hexagonal WO3 (space group P6/mmm) by r2SCAN => conventional cell volume 180.8 Å³, number of atoms in the cell 12, volume per atom 15.07 Å³
tetragonal Na2LaAuO3 (space group P4/mmm, No. 123) by r2SCAN+rVV10 => conventional cell volume 107.8 Å³, number of atoms in the cell 7
orthorhombic Sr3YCo2O8 (space group Amm2, No. 38) by r2SCAN => conventional cell volume (Z = 2) 350.0 Å³
rhombohedral Ta3NbTe8 (space group R-3m, No. 166) by HSE06+D3(BJ) => conventional cell volume (hexagonal axes, 36 atoms) 886.8 Å³
orthorhombic Hf4Co2In5 (space group Pbam, No. 55) by r2SCAN => conventional cell volume (22 atoms) 432.7 Å³, volume per atom 19.67 Å³
K2NiO2 (space group I4/mmm) by r2SCAN+U => conventional cell volume 196.7 Å³, number of atoms in the cell 10
orthorhombic Ta2TcB2 (space group Cmmm, No. 65) by r2SCAN => conventional cell volume 118.3 Å³, number of formula units Z 2, volume per atom 11.83 Å³
CaCd2As2 (space group P-3m1) by PBEsol => conventional cell volume 117.6 Å³, number of atoms in the cell 5, volume per atom 23.52 Å³
orthorhombic Au3Ag4 (space group Immm, No. 71) by EAM (force field) => conventional cell volume (Z = 2) 234.8 Å³
alpha-V2O5 by r2SCAN+D3(BJ) => conventional cell volume (14 atoms) 174.1 Å³
orthorhombic KMnGaF6 (space group Imma, No. 74) by PBE+U => conventional cell volume 588.6 Å³, number of atoms in the cell 36, volume per atom 16.35 Å³
rhombohedral FeCo5Pd (space group R3m, No. 160) by PBEsol => conventional cell volume (hexagonal axes, Z = 3) 236.5 Å³, volume per atom 11.26 Å³